## LiCuPdCl6 in P42nm
r2SCAN shifted to the HSE06 gap results
refractive index at 589 nm (across c): 2.03
refractive index at 589 nm (along c): 3.11

## NaIO2F2 in #63, CB electrons
r2SCAN + spin-orbit coupling results
highest power factor over relaxation time (300 K): 17 ×10¹⁰ W/(m K² s)
highest power factor over relaxation time (600 K): 28 ×10¹⁰ W/(m K² s)
highest power factor over relaxation time (900 K): 34 ×10¹⁰ W/(m K² s)

## Ca3Rh7B2 in R-3m
r2SCAN results
electrons per atom (filled shells, Rh 4d): 8.4
band centre from the Fermi level (filled shells, Rh 4d): -2.41 eV
electrons per atom (filled shells, B 2p): 2.3
band centre from the Fermi level (filled shells, B 2p): -4.35 eV

## IrSbSe4 in #12, CB electrons
r2SCAN + spin-orbit coupling results
remark: The undoped crystal's own electrons and holes change the coefficient by 10 μV/K or more up to 10¹⁸ per cm³ at 600 K and up to 10¹⁹ at 900 K, and the second set's often at heavier doping and lower temperature too. Those values, of which some even have their sign reversed, hang on the gap, and on giving electrons and holes the same relaxation time. r2SCAN usually makes a gap too narrow. HSE06 gives these bands a gap of 0.95 eV
Seebeck coefficient at 900 K (doping 1e+18 per cm³): 26 μV/K
Seebeck coefficient at 900 K (doping 1e+19 per cm³): -252 μV/K
Seebeck coefficient at 900 K (doping 1e+20 per cm³): -358 μV/K
Seebeck coefficient at 900 K (doping 1e+21 per cm³): -175 μV/K

## Y3Cu2Si3 in #63
r2SCAN results
plasma frequency: 2.40 eV
rms Fermi velocity: 2.79 ×10⁵ m/s
resistivity times mean free path: 26.6 ×10⁻¹⁶ Ω m²
lowest plasma frequency: 1.85 eV
highest plasma frequency: 2.73 eV
resistivity times mean free path along best axis: 22.2 ×10⁻¹⁶ Ω m²

## cubic diamond (C), S_C-Mg_C associate
r2SCAN results
transition level above valence band (+2/+1): -0.23 eV
transition level above valence band (+1/0): 0.73 eV
transition level above valence band (0/-2): 4.63 eV

## CdAl4As4Te in #160
LAK results
remark: doubtful: it includes the strain energy of another functional's geometry
formation energy: -0.5 eV/atom

## P-3m1 SrMg2As2 (0001)/Fm-3m BaO (100)
r2SCAN+rVV10 results
work of separation: 1.05 J/m²
shortest distance across: 1.97 Å
interface dipole: 2.32 eV

## YZr2Co2NiSb3 in Imm2
r2SCAN results
bulk modulus: 126 GPa

## Rb2NaNp3S8 in #7
r2SCAN+rVV10 results
field gradient Vzz (Na): 0.47 ×10²¹ V/m²
field gradient's asymmetry (Na): 0.16
quadrupole coupling size (Na): 1.19 MHz
highest NQR line (Na): 0.598 MHz

## amorphous Si70Al30 oxynitride with 32% N
r2SCAN+rVV10 results
remark: a learned potential made the glass
harmonic heat capacity (100 K): 0.217 J/(g K)
harmonic heat capacity (150 K): 0.376 J/(g K)
harmonic heat capacity (200 K): 0.515 J/(g K)
harmonic heat capacity (250 K): 0.634 J/(g K)
harmonic heat capacity (300 K): 0.733 J/(g K)
harmonic heat capacity (400 K): 0.880 J/(g K)

## Bi4CoFe3O8(AsO4)4 in #2
r2SCAN+U results
states at the Fermi level: 0.13 per eV per atom

## BeHg5S4Te2 in #156
r2SCAN results
remark: doubtful
volume: 27 Å³/atom

## Ga3O3(AsO4) in R3m, at 300 K
r2SCAN results
lattice thermal conductivity (a): 4.8 W/(m K)
lattice thermal conductivity (b): 4.8 W/(m K)
lattice thermal conductivity (c): 5.1 W/(m K)

## USnSe3 in #11
r2SCAN+rVV10 shifted to the HSE06 gap results
refractive index at 589 nm (along b): 3.47
refractive index at 589 nm (at 15° from c): 3.51
refractive index at 589 nm (at 37° from a): 3.97

## Al5PAs3Sb in #44
LAK results
remark: doubtful
electron effective mass: 0.38 m_e

## Sn3NO4F3 in R3
SevenNet-l3i5 (machine-learned potential) results
volume: 19 Å³/atom

## K3Y3TeS8 in R-3m
r2SCAN+rVV10 results
field gradient Vzz (Te): -4.75 ×10²¹ V/m²
field gradient's asymmetry (Te): 0.00

## Na2CaI2Br2 in #12
r2SCAN + spin-orbit coupling results
r2SCAN gap with the coupling: 3.64 eV

## (001)-oriented KNd2CuS4 surface in #63, terminated by a half layer of KCuS over S
r2SCAN results
outer atoms move out from slab middle (Cu): -0.26 Å
outer atoms move out from slab middle (S): 0.07 Å
outer atoms move out from slab middle (K): -0.38 Å

## MnCo2Al4 in #166
r2SCAN results
permittivity at 633 nm (ε1): -1.6
permittivity at 633 nm (ε2): 17

## Sr2Ag6ZnGa in #12
r2SCAN results
states at the Fermi level: 0.41 per eV per atom

## La3GaO6 in #36, Ga_i defect
r2SCAN with HSE06 band edges results
remark: further charges may be stable
unpaired electrons (charge +3): 0.00
unpaired electrons (charge +1): 0.00
unpaired electrons (charge -2): 1

## P15S2 in #14
r2SCAN+rVV10 results
barrier to sliding: 1.50 meV/Å²

## Ca2Ag3Sn in #69
r2SCAN results
states at the Fermi level: 0.32 per eV per atom

## Ca7SnV8O16 in #5
HSE06 results
largest atomic moment: 2.22 μB
magnetisation: 0.00 T
lead of parallel spins over the best other order: -118 meV per magnetic atom

## RhPdGe2 in #31
r2SCAN results
reflectance (450 nm): 51 %
reflectance (550 nm): 52 %
reflectance (633 nm): 51 %
reflectance (650 nm): 50 %

## BiZn2IrO8 in #65, 193Ir nuclear gamma resonance (NGR) spectrum
r2SCAN results
isomer shift against Ir metal (Ir): 1.47 mm/s

## wurtzite GaAs in #186, at 600 kelvin
r2SCAN results
cubic forces at classical thermal displacements percent of harmonic: 23
four phonon percent of heat carrying phonons scattering: 18
tunnelling percent of conductivity: 0.00

## CdBeS2 in I-42d
GW (G0W0@HSE06) results
calculated band gap: 4.2 eV

## Li2Tl(CO3)(PO4) in #11
r2SCAN results
field gradient Vzz (Li): 0.152 ×10²¹ V/m²
field gradient's asymmetry (Li): 0.53
quadrupole coupling size (Li): 0.147 MHz
highest NQR line (Li): 0.077 MHz
field gradient Vzz (Tl): 15.7 ×10²¹ V/m²
field gradient's asymmetry (Tl): 0.55

## Sr2Bi2O5 in #62
optB86b-vdW results
formation energy: -2.1 eV/atom